Computed values

Sr2TeI2 (space group P-3m1), +2% biaxial strain in the (0001) plane, other dimensions held; r²SCAN+D3(BJ); frequency of the lowest Γ-point optical mode (negative values denote imaginary frequencies): 43.00 cm-1
intermetallic Co<sub>2</sub>NiSn<sub>3</sub> (space group No. 12); DFT-PBEsol (remark: without LO-TO splitting); highest-frequency Γ mode without LO–TO splitting: 272 cm-1
TaNbC (tantalum niobium carbide) (space group No. 156), neutral Ta vacancy defect, 27-atom simulation cell; DFT-r2SCAN; average outward relaxation of the first-neighbor shell around the defect: 0.094 Å; maximum atomic displacement in the host lattice: 0.094 Å
intermetallic SrPdAgGa<sub>2</sub> (space group No. 129); DFT-r2SCAN; N(E<sub>F</sub>): 0.49 per eV per atom
vaterite LuBO<sub>3</sub> (space group No. 15); DFT-r2SCAN; magnetic moment: 0.0 μB/atom
Na<sub>3</sub>AmF<sub>8</sub> (sodium americium fluoride) (space group No. 139); DFT-r2SCAN; magnetization: 0.30 T
intermetallic Co<sub>3</sub>Zn<sub>4</sub> (space group No. 139); DFT-r2SCAN; interband contribution to ε<sub>2</sub> at 3 eV: 12; interband contribution to ε<sub>2</sub> at 5 eV: 9.2
amorphous 44.9In<sub>2</sub>O<sub>3</sub>-43.5HfO<sub>2</sub>-11.6SnO<sub>2</sub> (mol%); r²SCAN+rVV10 (remark: a learned potential made the glass); c<sub>v</sub> (harmonic, 500 K): 0.377 kJ/(kg K); c<sub>v</sub> (harmonic, 600 K): 0.388 kJ/(kg K)
intermetallic Ti<sub>3</sub>MoNi (space group No. 63); DFT-r2SCAN; interband contribution to ε<sub>2</sub> at 3 eV: 21; interband contribution to ε<sub>2</sub> at 5 eV: 11
Y4ZrRuRhN (space group C2), (100) surface; DFT-r2SCAN; γ<sub>surf</sub>: 1.3 J m⁻²
Er<sub>5</sub>Ir<sub>4</sub>Si<sub>10</sub> (erbium iridium silicide) (space group No. 127); DFT-r2SCAN; average Bader charge of Er: 1.63 e; average Bader charge of Ir: -2.13 e; average Bader charge of Si: 0.04 e
a-Al<sub>50</sub>N<sub>50</sub>; r²SCAN+rVV10 (remark: a learned potential made the glass); Cahill–Pohl κ<sub>min</sub> at room temperature: 1.6 W/m·K; high-temperature limit of the Cahill-Pohl minimum thermal conductivity: 2.4 W/m·K; longitudinal sound velocity: 9.86 km s⁻¹; transverse sound velocity v<sub>t</sub>: 5.71 km s⁻¹
LiAuF<sub>4</sub> (lithium gold fluoride) (space group No. 140); SevenNet-l3i5 (machine-learned potential); frequency of the lowest Γ-point optical mode (negative values denote imaginary frequencies): -118.1 cm-1
Ge<sub>2</sub>Te<sub>3</sub> (space group No. 15); DFT-r2SCAN; formation energy per atom: -0.1 eV/atom
intermetallic LaMgPdAg (space group No. 160); DFT-r2SCAN; elastic stiffness C11: 103 GPa; elastic stiffness C12: 50.2 GPa; elastic stiffness C13: 47.0 GPa; elastic stiffness C33: 84.1 GPa; elastic stiffness C44: 23.6 GPa; elastic stiffness C14: -2.4 GPa
Al4N3As (space group Pmm2); DFT-PBEsol; frequency of the lowest Γ-point optical mode (negative values denote imaginary frequencies): 126.7 cm-1
SmRu2B2 (space group Fddd); DFT-r2SCAN; average volume per atom: 15 Å^3/atom
Hf<sub>2</sub>SiN (space group No. 71); DFT-r2SCAN; bulk elastic modulus: 157 GPa
intermetallic SrAgIn<sub>11</sub> (space group No. 12); DFT-r2SCAN; average volume per atom: 27 Å^3/atom
DyGdLi2F8 (space group I-4, tetragonal); DFT-r2SCAN; average volume per atom: 12 Å^3/atom
Cu4SSeTe2 (space group P3m1); DFT-r2SCAN; density of electronic states g(E) within roughly 0.2 eV on either side of the Fermi level: 0.720 states/eV per atom
AlB<sub>2</sub> (aluminum boride) (space group No. 191), -1% uniaxial deformation along [0001]; HISS; calculated bandgap: 0.0 eV
cubic HfO<sub>2</sub>(111) on top of InSe(0001) (P6<sub>3</sub>/mmc); r²SCAN+rVV10; ideal work of separation (W<sub>sep</sub>): 0.27 J m⁻²; closest atomic contact across the interface: 3.21 Å; potential step due to the interface dipole: 0.06 eV
Ta(110) on BaO-ended BaTiO3(001) (cubic perovskite structure); r²SCAN+rVV10 (remark: the interface didn't stay intact; this method failed a lab check: a work of adhesion's change between two substrates); separation work: 1.29 J m⁻²; work of adhesion W<sub>ad</sub> (at most 2γ_metal): 1.29 J m⁻²; Young's contact angle: 123 degrees